{"formula": "NiHg4", "sg": "Im-3m", "xc": "DFT-r2SCAN", "interband imaginary permittivity ε″ at 0.5 eV": 24, "interband imaginary permittivity ε″ at 0.75 eV": 41, "interband imaginary permittivity ε″ at 1 eV": 63, "interband imaginary permittivity ε″ at 1.25 eV": 64, "interband imaginary permittivity ε″ at 1.5 eV": 31, "interband imaginary permittivity ε″ at 2 eV": 19}
{"formula": "Co3Si", "sg": "Fm-3m", "xc": "DFT (LDA)", "volume per atom [Å^3/atom]": 10.1}